Simulation summary

Task: estimate the DFT (r2SCAN) result for KBiW2O8 (C2/c).
Answer: unit-cell volume (48 atoms) 661.9 Å³ and volume per atom 13.79 Å³

Task: estimate the DFT (PBEsol) result for Co3Ge2 (P-6m2, hexagonal).
Answer: unit-cell volume 62.28 Å³, number of formula units Z 1 and volume per atom 12.46 Å³

Task: estimate the DFT (r2SCAN) result for CaHfO8V2 (I-4m2, tetragonal).
Answer: unit-cell volume 298.9 Å³ and number of formula units Z 2

Task: estimate the hybrid DFT (HSE06) result for HgO2 (Pa-3).
Answer: unit-cell volume 163.7 Å³ and number of atoms in the cell 12

Q: What does r2SCAN0 give for NaCl-type HLi?
A: The unit-cell volume (8 atoms) is 63.68 Å³.

Task: estimate the r2SCAN50 result for Ag2AlInSe2Te2 (P1, triclinic).
Answer: unit-cell volume (8 atoms) 229.4 Å³

Q: What does DFT (r2SCAN) give for CdS2Zn (Pmn21, orthorhombic)?
A: The unit-cell volume is 178.3 Å³, the number of formula units Z is 2 and the volume per atom is 22.29 Å³.

Task: estimate the r2SCAN+rVV10 result for SnSe (F-43m).
Answer: unit-cell volume 298.6 Å³ and number of atoms in the cell 8

Q: What does DFT (r2SCAN) give for CsNaO8Ru2 (C2/m, monoclinic)?
A: The unit-cell volume is 461.3 Å³ and the number of formula units Z is 2.

Task: estimate the DFT (LDA) result for C3N3Ta4V2 (P3m1, trigonal).
Answer: unit-cell volume (Z = 1) 121.3 Å³ and volume per atom 10.11 Å³

Task: estimate the DFT (r2SCAN) result for Ga2In2Mg5 (Cmce, orthorhombic).
Answer: unit-cell volume (36 atoms) 788.0 Å³

Task: estimate the DFT (r2SCAN) result for Mg2NbSb3 (Cmcm, orthorhombic).
Answer: unit-cell volume (Z = 4) 591.0 Å³

Q: What does optPBE-vdW give for SiSbSe3 (R-3)?
A: The unit-cell volume (hexagonal axes) is 835.0 Å³, the number of formula units Z is 6 and the volume per atom is 27.83 Å³.

Task: estimate the r2SCAN+rVV10 result for Pd3Cu2Au4Sn (R-3m).
Answer: unit-cell volume (hexagonal axes) 471.0 Å³ and number of atoms in the cell 30

Task: estimate the PET-OMat-S (machine-learned potential) result for As5GaIn5N (Cm, monoclinic).
Answer: unit-cell volume (Z = 2) 624.5 Å³

Task: estimate the DFT (r2SCAN) result for As2BiGaIn2 (Cm, monoclinic).
Answer: unit-cell volume 352.9 Å³ and number of formula units Z 2

Task: estimate the GFN1-xTB (tight binding) result for wurtzite InP.
Answer: unit-cell volume 106.8 Å³ and number of atoms in the cell 4

Q: What does r2SCAN+rVV10 give for KCuSi10O21 (P2/c)?
A: The unit-cell volume is 885.7 Å³ and the number of atoms in the cell is 66.

Task: estimate the PBE+D3(BJ) result for PtTe4Ti (P2/m, monoclinic).
Answer: unit-cell volume 152.7 Å³, number of formula units Z 1 and volume per atom 25.45 Å³

Task: estimate the MACE-MPA-0 (machine-learned potential) result for rutile SnO2 (P42/mnm).
Answer: unit-cell volume 75.20 Å³ and number of atoms in the cell 6

Task: estimate the HSE06+D3 result for rock-salt SrO (Fm-3m).
Answer: unit-cell volume 131.8 Å³ and number of atoms in the cell 8

Q: What does DFT (PBEsol) give for wurtzite ZnS (P63mc)?
A: The unit-cell volume is 76.66 Å³, the number of formula units Z is 2 and the volume per atom is 19.17 Å³.

Task: estimate the MACE-MPA-0 (machine-learned potential) result for Ni3SSeTl2 (R3m, rhombohedral).
Answer: unit-cell volume (hexagonal axes) 397.3 Å³ and number of atoms in the cell 21

Q: What does DFT (PBEsol) give for GeMgNa (P4/nmm, tetragonal)?
A: The unit-cell volume is 140.0 Å³, the number of atoms in the cell is 6 and the volume per atom is 23.34 Å³.

Q: What does SevenNet-l3i5 (machine-learned potential) give for HgO8SSeZn (Pm, monoclinic)?
A: The unit-cell volume (Z = 1) is 159.7 Å³.

Task: estimate the hybrid DFT (HSE06) result for Al7In5O18 (Cm, monoclinic).
Answer: unit-cell volume 679.8 Å³ and number of atoms in the cell 60

Task: estimate the MS2 result for 2D layered perovskite Cs3I9Sb2.
Answer: unit-cell volume 660.7 Å³ and number of atoms in the cell 14

Q: What does DFT (PBEsol) give for Ge4HfSi4Ti2Zr (C2, monoclinic)?
A: The unit-cell volume is 378.3 Å³ and the number of formula units Z is 2.

Q: What does DFT (r2SCAN) give for PbCd2Se3 (C2/c)?
A: The unit-cell volume is 601.5 Å³, the number of atoms in the cell is 24 and the volume per atom is 25.06 Å³.

Q: What does r2SCAN+SOC give for Ta2W2Nb (C2/m)?
A: The unit-cell volume (10 atoms) is 170.2 Å³.

Q: What does MS-PBEl give for AuMgZnZr (F-43m, cubic)?
A: The unit-cell volume (16 atoms) is 289.2 Å³ and the volume per atom is 18.08 Å³.

Task: estimate the hybrid DFT (HSE06) result for Mo4W3 (I4/mmm, tetragonal).
Answer: unit-cell volume 218.1 Å³ and number of formula units Z 2